r2SCAN gives a neutral Tl-on-S antisite in RbTlS [C2/m] (36-atom cell, from the pure elements) a formation enthalpy of 3.41 eV.
LDA gives neutral interstitial magnesium in Sn2MgO3 [Pmmn, #59] (24-atom simulation cell, with respect to the elemental phases) (remark: doubtful: it includes the strain energy of another functional's geometry) a formation enthalpy of -0.50 eV.
PET-MAD-S 1.6 (machine-learned potential) gives a neutral Ga-on-As antisite (site 3 of 4) in Ga5AlN2As4 [P3m1] (48-atom cell, from the pure elements) a formation enthalpy of 1.88 eV.
PBEsol gives a neutral Ga vacancy (4-fold site) in Ba6Ga5O [R-3c] (24-atom cell, from the pure elements) a formation enthalpy of 1.82 eV.
r²SCAN+D3(BJ) predicts that a neutral selenium-on-sulfur antisite defect in TaHf3S2Se6 [P2/m, #10] (36-atom simulation cell, with respect to the elemental phases) has a formation enthalpy of 0.51 eV.
PBEsol gives a neutral nickel vacancy (site 3 of 3) in Ni3Ca2P4 [P-4m2, #115] (36-atom simulation cell, with respect to the elemental phases) a formation enthalpy of 1.50 eV.
r2SCAN gives a neutral silicon vacancy in Sr-åkermanite (strontium magnesium disilicate) [P-421m, #113] (Si-rich limit) a formation enthalpy of 12.65 eV.
PET-OMat-S+D3(BJ) (machine-learned potential) gives a neutral arsenic vacancy (site 2 of 4) in Ga6InAs7 [I-4m2, #119] (28-atom simulation cell, with respect to the elemental phases) a formation enthalpy of 2.74 eV.
r2SCAN gives a neutral indium vacancy in InScSe2 [R-3m, #166] (In-rich limit) a formation enthalpy of -0.45 eV.
r²SCAN+rVV10 gives a neutral tellurium vacancy in defect chalcopyrite zinc gallium telluride (Te-rich limit) a formation enthalpy of 2.41 eV.
r²SCAN+rVV10 predicts that a neutral germanium vacancy in Bi4GeTe7 [P-3m1, #164] (Ge-rich limit) has a formation enthalpy of 0.54 eV.
r2SCAN predicts that a neutral nitrogen vacancy (site 1 of 2) in Al2NP [P3m1, #156] (32-atom simulation cell, with respect to the elemental phases) has a formation enthalpy of 4.83 eV.
r²SCAN+rVV10 gives a neutral S-on-Se antisite in Pb4S2SeTe [C2] (32-atom cell, from the pure elements) a formation enthalpy of -0.01 eV.
PET-OMat-S (machine-learned potential) predicts that a neutral arsenic vacancy (site 4 of 5) in Al3GaInAs5 [Cm, #8] (30-atom simulation cell, with respect to the elemental phases) has a formation enthalpy of 3.13 eV.
PBEsol predicts that a neutral indium-on-antimony antisite defect in ordered InAs0.5Sb0.5 [Pmc21, #26] (32-atom simulation cell, with respect to the elemental phases) has a formation enthalpy of 1.41 eV.
r2SCAN predicts that a neutral gold vacancy in half-Heusler SnAuHo (Au-rich limit) has a formation enthalpy of 1.80 eV.
PET-OMAD-S (machine-learned potential) gives a neutral magnesium-on-palladium antisite defect (site 3 of 4) in Pd8MgCa3 [Cm, #8] (36-atom simulation cell, with respect to the elemental phases) a formation enthalpy of -0.28 eV.
LDA gives a neutral gallium-on-aluminum antisite defect (next to 2 As and 2 P) in Al2Ga2P3As [Pm, #6] (32-atom simulation cell, with respect to the elemental phases) (remark: doubtful: it includes the strain energy of another functional's geometry) a formation enthalpy of 0.38 eV.
optB88-vdW predicts that a neutral Sn vacancy (site 1 of 3) in HfSn3S8 [Pm] (24-atom cell, from the pure elements) (remark: doubtful: it includes the strain energy of another functional's geometry) has a formation enthalpy of 4.09 eV.
PET-OMat-S (machine-learned potential) predicts that a neutral Ga vacancy in LaPdGa2Al4 [P4/mmm] (32-atom cell, from the pure elements) has a formation enthalpy of 1.26 eV.
r²SCAN+rVV10 predicts that a neutral germanium vacancy in In2GeS [I-42d, #122] (Ge-rich limit) has a formation enthalpy of 2.11 eV.
r2SCAN predicts that a neutral Si vacancy in Tm5Si2Sb2 [Cmce] (Si-rich) has a formation enthalpy of 3.46 eV.
r2SCAN gives a neutral tantalum vacancy (site 4 of 4) in NbTa4Hf3C8 [Cm, #8] (48-atom simulation cell, with respect to the elemental phases) a formation enthalpy of 4.43 eV.
HSE06 gives a neutral lanthanum vacancy (14-fold site) in In3Rh2La3 [P-1, #2] (32-atom simulation cell, with respect to the elemental phases) (remark: doubtful: it includes the strain energy of another functional's geometry) a formation enthalpy of 2.79 eV.
r2SCAN gives a neutral scandium vacancy in Cu3Au-type Pt3Sc (Sc-rich limit) a formation enthalpy of 5.47 eV.
PET-OMat-S (machine-learned potential) gives a neutral indium-on-cobalt antisite defect in CoInSb [F-43m, #216] (24-atom simulation cell, with respect to the elemental phases) a formation enthalpy of 1.59 eV.
r²SCAN-L predicts that a neutral In vacancy (site 1 of 2) in In2GaN3 [R3] (24-atom cell, from the pure elements) (remark: doubtful: it includes the strain energy of another functional's geometry) has a formation enthalpy of 5.58 eV.
LDA gives a neutral C vacancy (site 1 of 3) in Zr8C4O [P-4m2] (26-atom cell, from the pure elements) (remark: doubtful: it includes the strain energy of another functional's geometry) a formation enthalpy of 2.21 eV.
r2SCAN predicts that a neutral arsenic-on-gallium antisite defect (site 2 of 5) in Ga5InAs4Sb2 [P3m1, #156] (36-atom simulation cell, with respect to the elemental phases) (remark: doubtful) has a formation enthalpy of 1.86 eV.
r2SCAN predicts that a neutral iridium vacancy in L12 Ir3Ti (Ir-rich limit) has a formation enthalpy of 3.19 eV.
SevenNet-0 (machine-learned potential) predicts that a neutral interstitial hydrogen atom in IrNiKCl6 [P312, #149] (27-atom simulation cell, with respect to the elemental phases) has a formation enthalpy of 0.52 eV.
r2SCAN predicts that a neutral copper vacancy in Cu4Zr3Si4 [Immm, #71] (Cu-rich limit) has a formation enthalpy of 0.82 eV.